DFT results

Q: What does PET-OMAD-S (machine-learned potential) give for Na2Mg2Si2O7 (#162)?
A: The lowest optical phonon frequency at Γ (imaginary shown as negative) is -42.68 cm-1.

Q: What does PET-OMAD-S (machine-learned potential) give for Au5Cu3 (#123)?
A: The lowest optical phonon frequency at Γ (imaginary shown as negative) is 32.99 cm-1.

Task: estimate the DFT-r2SCAN result for InAlPSb (#160) (+2.4% uniaxial strain along [1-100], other dimensions held).
Answer: lowest optical phonon frequency at Γ (imaginary shown as negative) 34.07 cm-1

Task: estimate the r2SCAN+D3(BJ)-ATM result for tetragonal barium peroxide (+1.5% uniaxial strain along [001], other dimensions held).
Answer: lowest optical phonon frequency at Γ (imaginary shown as negative) 161.2 cm-1, mean electronic dielectric constant ε∞ 3.337, mean long-wavelength refractive index 1.827 and birefringence Δn (ne − no) 0.053
As measured, unstrained BaO2 (I4/mmm) has a refractive index of 1.85 (at 589 nm, greatest principal value).

Task: estimate the DFT-HSE06 result for La5YIn2N2 (#139).
Answer: lowest optical phonon frequency at Γ (imaginary shown as negative) 43.59 cm-1

Q: What does PET-OMAD-S (machine-learned potential) give for Au2Ag2SnSb (#160)?
A: The lowest optical phonon frequency at Γ (imaginary shown as negative) is 32.00 cm-1.

Task: estimate the SevenNet-0 (machine-learned potential) result for ZrAg5O3 (P31m).
Answer: lowest optical phonon frequency at Γ (imaginary shown as negative) 41.30 cm-1

Task: estimate the DFT-HSE06 result for HfZr2B6 (#191).
Answer: lowest optical phonon frequency at Γ (imaginary shown as negative) 206.5 cm-1

Task: estimate the SOGGA result for Sn3As2SeS5 (#1) (+1% biaxial strain in the (010) plane).
Answer: lowest optical phonon frequency at Γ (imaginary shown as negative) 33.75 cm-1

Q: What does r2SCAN+D3(BJ) give for HfSnPt2Se8 (#10) (+2.4% uniaxial strain along [100], other dimensions held)?
A: The lowest optical phonon frequency at Γ (imaginary shown as negative) is -54.09 cm-1.

Q: What does DFT-r2SCAN give for MgLu2SiO6 (#148)?
A: The lowest optical phonon frequency at Γ (imaginary shown as negative) is 89.49 cm-1.

Q: What does DFT-PBEsol give for HfV3Ru4 (P4/mmm)?
A: The lowest optical phonon frequency at Γ (imaginary shown as negative) is 119.8 cm-1.

Task: estimate the DFT-HSE06 result for BaCo2Ge2 (I4/mmm).
Answer: lowest optical phonon frequency at Γ (imaginary shown as negative) 103.8 cm-1

Task: estimate the DFT-HSE06 result for Ni2Si3 (P63/mmc) (on the lattice of Pt2Si3).
Answer: lowest optical phonon frequency at Γ (imaginary shown as negative) 44.50 cm-1

Q: What does DFT-HSE06 give for Ta4GaC2P (#187)?
A: The lowest optical phonon frequency at Γ (imaginary shown as negative) is 82.15 cm-1.

Task: estimate the DFT-PBEsol result for Ti3NiPd2Ge3 (#38) (+1.5% uniaxial strain along [100]).
Answer: lowest optical phonon frequency at Γ (imaginary shown as negative) 87.79 cm-1

Task: estimate the DFT-r2SCAN result for Pt3Cu2Al (#65).
Answer: lowest optical phonon frequency at Γ (imaginary shown as negative) 74.32 cm-1

Task: estimate the DFT-r2SCAN result for InGa2P2Sb (Imm2) (-2.25% uniaxial strain along [010], other dimensions held).
Answer: lowest optical phonon frequency at Γ (imaginary shown as negative) 48.06 cm-1

Task: estimate the DFT-r2SCAN result for β-zinc molybdate (-3% biaxial strain in the (100) plane).
Answer: lowest optical phonon frequency at Γ (imaginary shown as negative) 103.3 cm-1

Q: What does DFT-r2SCAN give for AgCuGa2Te3S (#8) (+3% biaxial strain in the (001) plane)?
A: The lowest optical phonon frequency at Γ (imaginary shown as negative) is 45.79 cm-1.

Task: estimate the optPBE-vdW result for Nb2Pd (#140).
Answer: lowest optical phonon frequency at Γ (imaginary shown as negative) 76.04 cm-1

Task: estimate the PET-MAD-S 1.6 (machine-learned potential) result for SnGe3C2 (#156) (at 7.5 GPa).
Answer: lowest optical phonon frequency at Γ (imaginary shown as negative) 81.16 cm-1

Q: What does DFT-r2SCAN give for KNa2ZnH5 (#71)?
A: The lowest optical phonon frequency at Γ (imaginary shown as negative) is 83.41 cm-1, the mean electronic dielectric constant ε∞ is 3.812 and the mean long-wavelength refractive index is 1.952.

Task: estimate the DFT-PBEsol result for PdAuSb2 (P-3m1).
Answer: lowest optical phonon frequency at Γ (imaginary shown as negative) 61.44 cm-1, phonon contribution to the basal-plane electrical resistivity at 300 K 13.82 μΩ·cm, e-ph resistivity at 300 K (I ∥ c) 19.51 μΩ·cm, EPC constant λ 0.529 and electron mean free path at 300 K 7.950 nm